Computed values

[r²SCAN] Hf₃NiSi₃ (C2/m): elongation of the equilibrium shape = 1.05, flatness of the equilibrium shape = 1.11, share of the equilibrium shape on its main form of face = 14 %, mean surface energy of the equilibrium shape = 2.084 J/m², formation energy of a 5 nm particle = -0.628 eV per atom, sphericity of the equilibrium shape = 0.95
[r²SCAN] LaNi₄Al (Cmmm): elongation of the equilibrium shape = 1.1, flatness of the equilibrium shape = 1.03, share of the equilibrium shape on its main form of face = 29 %, mean surface energy of the equilibrium shape = 1.714 J/m², formation energy of a 5 nm particle = -0.223 eV per atom, sphericity of the equilibrium shape = 0.96
[r2SCAN+rVV10] SrAc₅Se₈ (I4̄): elongation of the equilibrium shape = 1, flatness of the equilibrium shape = 1.01, mean surface energy of the equilibrium shape = 0.80 J/m², formation energy of a 5 nm particle = -2.182 eV per atom, sphericity of the equilibrium shape = 0.97, share of the equilibrium shape on {001} = 4 %
[r2SCAN+rVV10] Sr₅Bi₃ (P6₃/mcm): elongation of the equilibrium shape = 1, flatness of the equilibrium shape = 1.17, share of the equilibrium shape on its main form of face = 28 %, mean surface energy of the equilibrium shape = 0.667 J/m², formation energy of a 5 nm particle = -0.899 eV per atom, sphericity of the equilibrium shape = 0.96
[r2SCAN+rVV10] Pt₂Te₃ (R3̄m): elongation of the equilibrium shape = 1, flatness of the equilibrium shape = 3.446, share of the equilibrium shape on its main form of face = 59 %, mean surface energy of the equilibrium shape = 0.51 J/m², formation energy of a 5 nm particle = -0.287 eV per atom, sphericity of the equilibrium shape = 0.72